DFT results

Task: estimate the r2SCAN+rVV10 result for cubic ZrMo2(110) deposited on cubic TiN(100).
Answer: work of separation 2.97 J/m², shortest distance across 2.11 Å and contact potential 1.14 eV

Q: What does r2SCAN+rVV10 give for fcc Cu(110) deposited on rhombohedral RbIO3(11-20) (remark: this method failed a lab check: work of separation)?
A: The work of separation is 0.80 J/m².